When F_O in La6MoO12 (R-3, rhombohedral) (site 18f at 0.04 0.18 0.89) is calculated with r2SCAN with HSE06 band edges (remark: further charges may be stable), the (0/+1) CTL above the VBM is 2.66 eV and the (0/+1) CTL below the CBM is 1.06 eV. We ran DD-RSH-CAM on Cl_O in γ-Y2Si2O7 (P21/c, monoclinic) (site 4e at 0.29 0.55 0.14) and found that its (-1/+1) CTL above the VBM is 6.84 eV and its (-1/+1) CTL below the CBM is 1.90 eV. When Ho_Cd in Cd4SeS3 (Pmn21, orthorhombic) (site 2a at 0 0.16 0) is calculated with HSE06 (remark: 4f levels left out), the (0/+1) CTL above the VBM is 2.02 eV and the (0/+1) CTL below the CBM is 0.03 eV. We ran HSE06 on H_i in topaz-type Al2GeO4F2 and found that its (-1/+1) CTL above the VBM is 4.98 eV and its (-1/+1) CTL below the CBM is 1.49 eV. We ran HSE06 on B_Sn in Ga4SnSb2Se (I-42m, tetragonal) and found that its (-1/0) CTL above the VBM is 0.02 eV and its (-1/0) CTL below the CBM is 0.65 eV. We ran r2SCAN+rVV10 with HSE06 band edges on P on S's site in I-Cu2WS4 (I-42m) and found that its (0/+1) CTL above the VBM is 0.26 eV, its (0/+1) CTL below the CBM is 2.07 eV, its (-1/0) CTL above the VBM is 1.23 eV and its (-1/0) CTL below the CBM is 1.10 eV. We ran r2SCAN+rVV10 with HSE06 band edges on P_S in alpha-SnS and found that its (-1/0) CTL above the VBM is 0.01 eV and its (-1/0) CTL below the CBM is 1.17 eV. We ran r2SCAN with HSE06 band edges on Li_i in NaCl-type LiH and found that its (0/+1) CTL above the VBM is 3.95 eV and its (0/+1) CTL below the CBM is 0.02 eV. We ran HSE06 on Be_Ge in Ag2BeGeS4 (I-4, tetragonal) and found that its (0/+1) CTL above the VBM is 0.20 eV, its (0/+1) CTL below the CBM is 2.46 eV, its (-1/0) CTL above the VBM is 0.93 eV, its (-1/0) CTL below the CBM is 1.73 eV, its (-2/-1) CTL above the VBM is 0.93 eV and its (-2/-1) CTL below the CBM is 1.73 eV. We ran HSE06 on Se vacancy in ZnRh2Se4 (Fd-3m) and found that its (+1/+2) CTL above the VBM is 0.12 eV, its (+1/+2) CTL below the CBM is 1.21 eV, its (0/+1) CTL above the VBM is 0.75 eV, its (0/+1) CTL below the CBM is 0.58 eV, its (-1/0) CTL above the VBM is 0.98 eV and its (-1/0) CTL below the CBM is 0.36 eV. We ran DD-RSH-CAM on In_Bi in BiIn3S4 (Cc, monoclinic) and found that its (+1/+2) CTL above the VBM is 1.22 eV, its (+1/+2) CTL below the CBM is 0.04 eV, its (0/+1) CTL above the VBM is 1.25 eV and its (0/+1) CTL below the CBM is 0.01 eV. We ran r2SCAN with HSE06 band edges on V_Sb in Ba2LaSbO6 (R-3, rhombohedral) (remark: further charges may be stable) and found that its (+2/+3) CTL above the VBM is 1.27 eV, its (+2/+3) CTL below the CBM is 4.58 eV, its (+1/+2) CTL above the VBM is 1.61 eV, its (+1/+2) CTL below the CBM is 4.24 eV, its (-1/+1) CTL above the VBM is 2.03 eV and its (-1/+1) CTL below the CBM is 3.82 eV. When O_F in In2GaF5 (C2/c, monoclinic) (site 4e at 0 0.84 0.25) is calculated with HSE06, the (-1/+1) CTL above the VBM is 1.06 eV and the (-1/+1) CTL below the CBM is 1.85 eV. When Y_In in melt-quenched amorphous O-In (40 at.% In, balance O) (mean over sites) is calculated with r2SCAN (remark: the same calculation in HSE06 failed its lab check; a learned potential made the glass), the (0/+1) CTL above the VBM is 0.07 eV. When V_O in alpha-SnO (P4/nmm, tetragonal) is calculated with r2SCAN, the (0/+2) CTL above the VBM is 0.05 eV. We ran r2SCAN+rVV10 with HSE06 band edges on F_Se in BaAg2GeSe4 (I222, orthorhombic) and found that its (-1/+1) CTL above the VBM is 0.23 eV and its (-1/+1) CTL below the CBM is 0.70 eV.